DFT results

Q: What does rSCAN give for TiZr (Pm3̄m, cubic)?
A: The conventional cell volume is 39.74 Å³, the number of formula units Z is 1 and the volume per atom is 19.87 Å³.

Q: What does rMS-RPBEl give for Au₂InSb (Pm, monoclinic)?
A: The conventional cell volume (Z = 1) is 86.62 Å³.

Q: What does r2SCAN meta-GGA give for YLu2Au3 (P4/mmm)?
A: The conventional cell volume is 132.4 Å³ and the number of atoms in the cell is 6.

Q: What does DFT (PBEsol) give for As₂Ga₃In₃P₄ (Cm, monoclinic)?
A: The conventional cell volume (Z = 2) is 565.6 Å³.

Q: What does PET-OMat-S (machine-learned potential) give for Cu3BiTe4 (I4/mmm)?
A: The conventional cell volume is 393.6 Å³ and the number of formula units Z is 2.

Q: What does DFT (PBEsol) give for YSAt (P21/m)?
A: The conventional cell volume is 211.7 Å³ and the number of atoms in the cell is 6.

Task: estimate the PET-OMat-S (machine-learned potential) result for Ag₂H₆LiRh (P3̄m1, trigonal).
Answer: conventional cell volume 122.0 Å³, number of atoms in the cell 10 and volume per atom 12.20 Å³

Task: estimate the r2SCAN meta-GGA result for NaTlS3 (Cm).
Answer: conventional cell volume (10 atoms) 262.1 Å³

Task: estimate the PET-OMAD-S (machine-learned potential) result for Fe2P-type GePt₂ (P6̄2m, hexagonal).
Answer: conventional cell volume 136.6 Å³ and number of formula units Z 3

Task: estimate the DFT (PBEsol) result for C₄HfNbTaTi (P1̄, triclinic).
Answer: conventional cell volume 176.2 Å³ and number of atoms in the cell 16

Q: What does MACE-MPA-0 (machine-learned potential) give for C49 hafnium disilicide (Cmcm, orthorhombic)?
A: The conventional cell volume (Z = 4) is 193.5 Å³ and the volume per atom is 16.12 Å³.

Q: What does MACE-MPA-0 (machine-learned potential) give for Nd2ZnVO6 (P4/mmm)?
A: The conventional cell volume (10 atoms) is 120.4 Å³.

Task: estimate the r²SCAN+D3(BJ) result for AuInTe₂ (Pccm, orthorhombic).
Answer: conventional cell volume (8 atoms) 260.0 Å³ and volume per atom 32.50 Å³

Task: estimate the DFT (PBEsol) result for Sc₃Y₄ (I4/mmm, tetragonal).
Answer: conventional cell volume (14 atoms) 387.1 Å³

Q: What does DFT-LDA give for AlGaSe₄ (P1, triclinic)?
A: The conventional cell volume (6 atoms) is 147.3 Å³.

Q: What does HSE06+D3 give for bismuth sulphide (Pnma, orthorhombic)?
A: The conventional cell volume (Z = 4) is 472.4 Å³.

Q: What does BEEF-vdW give for B2 GdRh?
A: The conventional cell volume (Z = 1) is 42.48 Å³.

Q: What does TPSS give for SiSn (P6̄m2, hexagonal)?
A: The conventional cell volume is 110.5 Å³ and the number of atoms in the cell is 4.

Q: What does r²SCAN+rVV10 give for orthorhombic rhodium(VI) fluoride?
A: The conventional cell volume is 359.8 Å³ and the number of formula units Z is 4.

Task: estimate the r²SCAN+rVV10 result for Cl₆Cs₂MnTl (Fm3̄m, cubic).
Answer: conventional cell volume (40 atoms) 1183 Å³

Q: What does DFT (PBEsol) give for Ag₂AlCu (I4̄m2, tetragonal)?
A: The conventional cell volume (8 atoms) is 118.5 Å³ and the volume per atom is 14.81 Å³.

Q: What does r²SCAN+rVV10 give for Mo2Ti2S3Te5 (P3m1)?
A: The conventional cell volume is 280.5 Å³ and the number of formula units Z is 1.

Q: What does r²SCAN+D4 give for TaCl5 (C2/m)?
A: The conventional cell volume (Z = 12) is 1956 Å³.

Q: What does r2SCAN meta-GGA give for Sc3IrRhCu (C2/m)?
A: The conventional cell volume (24 atoms) is 403.0 Å³ and the volume per atom is 16.79 Å³.